Simulation summary

| Crystal | Space group | System | Functional | Calculated direct band gap [eV] | Strain energy [meV per atom] | avg. in-plane stress (+ = tension) [GPa] |
|---|---|---|---|---|---|---|
| LaBaS2F | P4/nmm | (100) in-plane biaxial strain of +0.5% | revPBE0 | 2.179 | 0.407 | 0.485 |